{"formula": "LiVO₃", "sg": "Cc, #9", "xc": "DFT-r2SCAN", "max. k_t² [%]": 3.3, "maximum longitudinal piezoelectric strain coefficient [pC/N]": 16.6, "piezoelectric coefficient e_33 along the direction of its maximum [C/m²]": 0.27, "highest e31,f of a substrate-clamped film [C/m²]": 0.48, "maximum longitudinal piezoelectric voltage coefficient [mV m/N]": 297.5, "maximum energy harvesting figure of merit e31,f²/ε [GPa]": 4.5}